compound; symmetry; case; theory; remark; result
Hg3ZnSe2Te2; R3m; -; DFT-r2SCAN; -; ΔE_f -0.3 eV atom⁻¹
wurtz-stannite CdAg2SiS4; -; -; DFT-r2SCAN; -; "Kurtz–Perry effective second-harmonic generation coefficient d_KP 6.85 pm/V; largest nonlinear optical coefficient d with fundamental and second harmonic polarised in the same direction 16.1 pm/V; Miller's delta 0.063 pm/V"
TaW2Mo; Imm2; -; DFT-r2SCAN; -; "CIE L* 79; CIELAB a* (+ red, − green) 2; b* value 2; chroma C* 2"
Ca3Ge(SO4)2(OH)6·3H2O; P63/mmc; -; DFT-r2SCAN; -; ΔE_f -1.7 eV atom⁻¹
MgBaTe2; Pnma, orthorhombic; -; PBEsol+D3; -; calculated E_gap 2.0 eV
Sn2O4C; P212121, orthorhombic; -; DFT-r2SCAN; -; "electron mass parallel to the a-axis 0.87 m₀; electron m* (∥ b) 1.4 m₀; m_e*[001] 3.9 m₀"
TaAg3S4; I-42m, tetragonal; (101) face; r2SCAN+rVV10; perhaps lowered by a distortion; surface energy σ 0.3 J m-2
PtIr8; I4/mmm, tetragonal; -; DFT-PBEsol; without LO-TO splitting; highest Γ-point phonon frequency 198 cm^-1
Zn2Ge3O8; C2/m, monoclinic; CB electrons; HSE06 with spin–orbit coupling; -; "(PF/τ)_max (300 K) 2.3 ×10¹⁰ W/(m K² s); (PF/τ)_max (600 K) 6.3 ×10¹⁰ W/(m K² s); (PF/τ)_max (900 K) 11 ×10¹⁰ W/(m K² s)"
Y2Ni5C3; P4/mbm; -; DFT-r2SCAN; -; "distance between nearest carbon atoms 1.37 Å; d_NN(Ni–C) 1.84 Å; d_NN(Y–C) 2.71 Å"
CrRbSe2; R3m, rhombohedral; neutral Cu interstitial, 28-atom supercell; DFT-r2SCAN; -; "net spin magnetic moment per cell 22 μB; largest single-site spin moment (m_max) 3.328 μB"
AlCuNiHf; P-3m1, trigonal; -; DFT-r2SCAN; -; "shear modulus 84.0 GPa; Young's modulus (Y) 214 GPa; Poisson's ratio σ 0.27; volumetric mass density 9.32 g/cm^3; bulk modulus B 156 GPa; universal anisotropic index 0.12"
RhNiTe6; R-3, rhombohedral; -; DFT-r2SCAN; -; "d_NN(Ni–Te) 2.60 Å; d_NN(Rh–Te) 2.65 Å"
Zn6Hf7; I4/mmm, tetragonal; -; DFT-r2SCAN; -; "shear modulus 59 GPa; Young's modulus (Y) 152 GPa"
Co2SrSb2; I4/mmm, tetragonal; -; DFT-r2SCAN; -; "Sr-4d N(E_F) per eV per Sr atom 0.25; Co-3d N(E_F) per eV per Co atom 0.65; Sb-5s N(E_F) per eV per Sb atom 0.029; Sb-5p N(E_F) per eV per Sb atom 0.22"
CsAlBP2O8(OH); P21/c; -; DFT-r2SCAN; -; "distance to the convex hull 0.0 meV per atom; E_coh 5.56 eV atom⁻¹; volumetric mass density 3.37 g/cm^3"
CrSeO3F; P-1, triclinic; absolute temperature 300 K; r2SCAN+U; -; "frequency below which phonons contribute 50% of κ_L 66 cm^-1; frequency below which phonons contribute 90% of κ_L 229 cm^-1"
GaLu4Mg3; P4/mmm, tetragonal; in the Mg3Y4Ga lattice; DFT-r2SCAN; -; density of states N(E) averaged over approximately E_F ± 0.2 eV 0.755 states/eV per atom
Tc2O3F3; R-3; -; DFT-r2SCAN; -; "average QTAIM charge of Tc 2.36 e; average QTAIM charge of O -0.88 e; average QTAIM charge of F -0.69 e"
CuCoY2; P21/m, monoclinic; -; DFT-r2SCAN; -; magnetic moment 0.0 μB/atom
YP7; P21/c, monoclinic; CB electrons; HSE06 with spin–orbit coupling; -; "(PF/τ)_max (300 K) 9.8 ×10¹⁰ W/(m K² s); (PF/τ)_max (600 K) 23 ×10¹⁰ W/(m K² s); (PF/τ)_max (900 K) 34 ×10¹⁰ W/(m K² s)"
HfSnO4; I-4m2; -; HSE06+BSE; -; "exciton binding energy (lowest direct state) 0.435 eV; energy of the first bright exciton 4.750 eV; BSE refractive index at 589 nm 2.041"
Zr3Ta6BC2; C2/m; -; DFT-r2SCAN; -; ΔE_f -0.4 eV atom⁻¹
Al3BiTe6; C2/m, monoclinic; -; r2SCAN+rVV10; -; "shear modulus 15 GPa; Young's modulus (Y) 38 GPa"